According to r²SCAN+rVV10, BaZnInBi2 (C2/m) has a real part of the dielectric function at 633 nm of 4.8 and an ε″(633 nm) of 19.